Calculated properties

Li2LuYSe4 (space group P2/m, #10) by PET-MAD-S 1.6 (machine-learned potential) -> min. optical phonon freq. at Γ (imag. as negative) 64.22 cm^-1
BaB4S7 (space group Pmn21) by GW (G0W0@r²SCAN) -> calculated minimum vertical gap between the valence and conduction bands 4.27 eV, Z factor at the valence band edge 0.79, spectral weight of the quasiparticle peak at the CBM 0.81, calculated Eg^SOC 4.26 eV, calculated min. direct gap (incl. SOC) 4.26 eV
Sr2ScAg3Sn4 (space group P-4m2, #115) by r2SCAN -> ε2^inter(3 eV) 12, ε2^inter(5 eV) 5.2
PtCuAl (space group P-3m1, #164) by r2SCAN -> length of lattice vector a 4.253 Å, lattice constant c 5.219 Å, ρ_calc 11.60 g cm⁻³, ⟨dNN⟩ 2.547 Å
copper gallium sulfide (110)/titanium nickel tin (110) stack by r²SCAN+rVV10 -> work of separation 1.80 J m-2, minimum atom–atom distance between film and substrate 2.23 Å, interface dipole Δ 0.547 eV
Zr3N2 (space group R-3m, #166) by AM05 (remark: doubtful: the average over energy may be far from the value at the Fermi level itself, and can even change the other way) -> electronic DOS in a window of about ±0.2 eV centered on the Fermi energy 0.558 states/eV per atom
RaSrS2 (space group R-3m, #166) by r²SCAN+rVV10 -> mh (∥ ab) 1.1 m0, hole effective mass along the c axis 1.1 m0
Te3Se (space group Pmmn, #59) by r²SCAN+rVV10 -> average QTAIM charge of Te 0.14 e, average QTAIM charge of Se -0.41 e
larnite (dicalcium silicate), point defect F_{O}, 4e site at (0.28, 0.51, 0.06), most favorable growth conditions for the defect by r²SCAN with HSE06 band edges -> E_form at the VBM (q = +1) -2.91 eV, E_form at the VBM (q = 0) 2.65 eV, E_form at the VBM (q = -1) 7.63 eV
Sc6WO12 (space group R-3, #148) by r2SCAN -> mean linear CTE at 300 K 7.2 ppm/°C, linear thermal expansivity α averaged over the range 300–1000 K 8.6 ppm/°C, direction-averaged linear thermal expansivity at 300 K from a full quasi-harmonic calculation 7.3 ppm/°C, mean Gruneisen coefficient γ(300 K) 1.38, thermal pressure slope αV·KT at 300 K 3.8 MPa/K, ZPE-induced relative change in equilibrium volume 0.74 % of volume
D019 Mg3Al by r2SCAN -> modulus of rigidity 19.1 GPa, Young's modulus 50.6 GPa, Poisson's ratio ν 0.33, ρ_calc 2.01 g cm⁻³, bulk modulus −V(∂P/∂V) 48.4 GPa, universal elastic anisotropy (AU) 0.25
LaCo9Si4 (space group I4/mcm, #140) by PBEsol -> bulk elastic modulus 213 GPa
ruthenium(III) bromide (space group C2/m, #12) by r²SCAN+rVV10 -> mean distance between the ruthenium site and the 6 closest atoms 2.503 Å
Ca5Cd3 (space group P4/mmm) by r2SCAN -> NN Ca–Cd separation 3.27 Å
BaAgSeF (space group P4/nmm, #129), point defect V_{F}, in the growth limit that most favours this defect by r²SCAN with HSE06 band edges -> formation energy with the Fermi level at midgap 1.29 eV
(O2)Bi2F6 (space group Cmce, #64) by r²SCAN+rVV10 -> average Bader volume per Bi atom 17.9 Å^3, average Bader volume per O atom 12.4 Å^3, average Bader volume per F atom 14.6 Å^3
V2Mo2Al (space group C2/m, #12) by r2SCAN (remark: metallic, and in good metals electrons carry most of the heat) -> K/μ 2.54, longitudinal elastic wave velocity (vl) 6.32 km s⁻¹, transverse acoustic velocity 3.21 km s⁻¹, mean sound velocity vm 3.60 km s⁻¹, ΘD 439 K, κph,min 1.2 W/m-K
Rb5KF6 (space group C2/m, #12) by r2SCAN -> electron density-of-states effective mass 0.49 m0, conduction band effective density of states Nc at 300 K 8.6e+18 cm^-3, energy difference between the first and second conduction bands 2.18 eV, valence-band hole effective mass 7.7 m0, density of states effective mass of holes 26 m0, valence band effective density of states Nv at 300 K 3.3e+21 cm^-3
GaAl2B2Sb5 (space group R3m, #160) by PBEsol -> min. optical phonon freq. at Γ (imag. as negative) 35.92 cm^-1, orientation-averaged phonon thermal conductivity at 300 K 15.23 W/m-K, phonon thermal conductivity κph in the plane normal to c at 300 K 18.20 W/m-K, isotropic average of the lattice thermal conductivity tensor at 300 K in the absence of isotopic disorder 15.74 W/m-K
Fe2Pd6Au (space group C2/m, #12) by r2SCAN -> atomic volume 15 Å3/atom
CaPtO3 (space group Cmcm, #63) by r²SCAN+rVV10 -> ΔHf -1.9 eV atom⁻¹
MnPt2Zn (space group I4/mmm, #139) by r2SCAN -> reflectivity at 450 nm 60 %, reflectivity at 550 nm 60 %, reflectivity at 633 nm 58 %, reflectivity at 650 nm 59 %
BaZrP2O8 (space group P-3m1, #164) by HSE06 -> calculated min. direct gap 5.852 eV
VPd6Zn (space group P4/mmm, #123) by r²SCAN + SOC -> magneto-crystalline anisotropy energy density K_MCA -0.15 MJ/m³, magnetic anisotropy ΔE -0.11 meV per magnetic atom